With N12, we obtain for TaTi2Cr4Mo (Pmmm, #47) a computed band gap Eg of 0.00 eV.
With hybrid DFT (HSE06), we obtain for SrV4O10 (P-1, #2) a computed smallest valence-to-conduction band separation at the same k-point of 2.53 eV.
Calculations on MgAgZn2 (P4/mmm, #123) with SevenNet-0 (machine-learned potential) yield a GH of 9.77 GPa, a Young's modulus (Voigt–Reuss–Hill average) of 27.82 GPa, an elastic modulus C11 of 67.56 GPa, an elastic modulus C12 of 57.18 GPa, an elastic modulus C13 of 52.28 GPa and an elastic modulus C33 of 87.79 GPa.
Calculations on Si vacancy in SrSi7N10 (Pc) (site 2a at 0.84 0.4 0.59) with hybrid DFT (HSE06) yield a transition level ε(-3/-4) measured from the VBM of 3.11 eV and a transition level ε(-3/-4) measured down from the CBM of 2.21 eV.
With DFT (r2SCAN), we obtain for SrZnSn (P63/mmc) a percent expansion of the a axis for 1% volume expansion of 0.21 and a percentage change in lattice constant c for a volume change of 1% of 0.59.
Calculations on Sr4Zr4O11 (Pm) with DFT (r2SCAN) yield a cell volume per atom of 14.7 Å³ per atom.
With DFT (r2SCAN), we obtain for Rh2TaIn (Pmmm, #47) a per-atom electron population of the occupied Rh(4d) states of 8.3, a barycentre of the filled part of the Rh 4d band referenced to the Fermi energy of -3.14 eV, a per-atom electron population of the occupied Ta(5d) states of 3.7, a barycentre of the filled part of the Ta 5d band referenced to the Fermi energy of -3.25 eV, a per-atom electron population of the occupied In(5s) states of 1.0 and a barycentre of the filled part of the In 5s band referenced to the Fermi energy of -7.00 eV.
Calculations on CsH2P (Cm, #8) with DFT (LDA) yield a lowest zone-center optical phonon frequency (negative if imaginary) of 81.32 cm-1.
With r²SCAN+rVV10 shifted to the HSE06 gap, we obtain for K2ThP2 (P-3m1, #164) a computed optical absorption onset relative to Eg of 0.19 eV, a direct absorption onset at α = 10 μm⁻¹ of 2.03 eV, a linear absorption coefficient (direct transitions, 589 nm) of 16 per μm and a η_max of an ideal 0.5 μm thick solar cell (direct transitions only) of 21.3 %.
Calculations on electrons in LiP5 (Pna21, #33) with HSE06 with spin–orbit coupling yield a thermopower S with 1e+18 carriers/cm³ at 300 K of -506 uV/K, a thermopower S with 1e+19 carriers/cm³ at 300 K of -310 uV/K, a thermopower S with 1e+20 carriers/cm³ at 300 K of -128 uV/K and a thermopower S with 1e+21 carriers/cm³ at 300 K of -59 uV/K.
Calculations on TlTaSe3 (Pnma, #62) with hybrid DFT (HSE06) yield a computed band gap Eg of 0.63 eV.
With r²SCAN+rVV10, we obtain for ZrBr (R-3m) a real relative permittivity (n² − k²) at 633 nm of 10 and an imaginary part of the dielectric function at 633 nm of 6.2.